| formula | space group | system | theory | result |
|---|---|---|---|---|
| C15H10BrNO2 | Cc | - | r2SCAN+rVV10 | average net Bader charge per C atom 0.19 e; average net Bader charge per H atom 0.07 e; average net Bader charge per O atom -1.19 e; average net Bader charge per N atom -1.31 e; average net Bader charge per Br atom 0.09 e |
| Cs2Te2 (cesium telluride) | Pbam | hole carriers | HSE06 + spin-orbit coupling | maximum power factor per unit relaxation time (PF/τ) at 300 K 7.8 ×10¹⁰ W/(m K² s); maximum power factor per unit relaxation time (PF/τ) at 600 K 21 ×10¹⁰ W/(m K² s); maximum power factor per unit relaxation time (PF/τ) at 900 K 30 ×10¹⁰ W/(m K² s) |
| ordered Sc3SbTe1.5Se0.5 | C2/m | - | r²SCAN | reflectance at a wavelength of 450 nm 32 %; reflectance at a wavelength of 550 nm 32 %; reflectance at a wavelength of 633 nm 31 %; reflectance at a wavelength of 650 nm 32 % |
| NiCu2Al3 intermetallic | Cmmm | lattice parameters set to PtCu2Al3 values | r²SCAN | electronic DOS in a window of about ±0.2 eV centered on the Fermi energy 0.236 states/eV per atom; directionally averaged resistivity–mean free path product 11.54 10⁻¹⁶ Ω m² |